Calculated properties

[r2SCAN, harmonic] In2SbP (R3m): band-edge frequency ratio f_upper/f_lower of the first phononic bandgap calculated with r2SCAN (1 if no gap exists) = 1.06, vibrational zero-point energy at the r²SCAN level = 28.6 meV/atom, r2SCAN phonon entropy Sph(298 K) = 154.4 J/(mol K)
[r2SCAN, harmonic, at constant volume] Zr4BN2 (C2/m): r2SCAN harmonic phonon heat capacity at 298 K = 140.7 J/(mol K)
[r2SCAN+rVV10] Th₄LaSe₅ (C2/m, No. 12): formation energy relative to the convex hull = 10 meV/atom, cohesive energy per atom = 6.16 eV per atom, DOS at the Fermi level = 0.65 per eV per atom, γ_band = 15.3 mJ/(mol K²), mass per unit volume = 9.22 g cm⁻³, DFT+SOC formation energy = -1.831 eV per atom
[r2SCAN] Zn₈AuPt₃ (I4/mmm, No. 139): formation energy relative to the convex hull = 93 meV/atom, cohesive energy per atom = 3.04 eV per atom, DOS at the Fermi level = 0.30 per eV per atom, γ_band = 8.4 mJ/(mol K²), mass per unit volume = 10.37 g cm⁻³, DFT+SOC formation energy = -0.332 eV per atom
[r2SCAN] amorphous Zr41Ca27Hf23Cu9 (remark: a learned potential made the glass; the alloy has partly unmixed): DOS at the Fermi level = 1 per eV per atom, bare electronic specific heat coefficient = 2.9 ×10⁻⁴ k_B/K per atom
[PBEsol+DMFT] AgNiPt₄ (P4/mmm, No. 123), (101) facet, 8.0-Å-thick slab: electronic heat capacity coefficient = 31.638 mJ/(mol K²)
[PBEsol+DMFT] Pb₂Co₄Y₂La (C2/m, No. 12): electronic heat capacity coefficient = 51.867 mJ/(mol K²)
[r2SCAN+rVV10] Pd2RhTe6 (C2/m): formation energy relative to the convex hull = 68 meV/atom, cohesive energy per atom = 3.63 eV per atom, DOS at the Fermi level = 0.32 per eV per atom, γ_band = 6.75 mJ/(mol K²), mass per unit volume = 7.45 g cm⁻³, DFT+SOC formation energy = -0.326 eV per atom
[r2SCAN] PdRhScY (F4̄3m, No. 216): formation energy relative to the convex hull = 106 meV/atom, cohesive energy per atom = 5.31 eV per atom, DOS at the Fermi level = 0.53 per eV per atom, γ_band = 4.96 mJ/(mol K²), mass per unit volume = 7.52 g cm⁻³
[r2SCAN] Bi₂VTi₆ (P6̄2m, No. 189): formation energy relative to the convex hull = 54 meV/atom, cohesive energy per atom = 4.26 eV per atom, DOS at the Fermi level = 0.82 per eV per atom, γ_band = 17.46 mJ/(mol K²), mass per unit volume = 7.39 g cm⁻³, DFT+SOC formation energy = -0.094 eV per atom
[PBEsol+DMFT] Al₄CuRh₂ (R3̄m, No. 166): electronic heat capacity coefficient = 4.837 mJ/(mol K²)
[r2SCAN] Zn8TeSe7 (F-43m): phonon contribution to the entropy (T = 50 K) = 78 J/(mol K), phonon contribution to the entropy (T = 100 K) = 218 J/(mol K), phonon contribution to the entropy (T = 200 K) = 440 J/(mol K), phonon contribution to the entropy (T = 298 K) = 587 J/(mol K), phonon contribution to the entropy (T = 600 K) = 859 J/(mol K), phonon contribution to the entropy (T = 1000 K) = 1062 J/(mol K)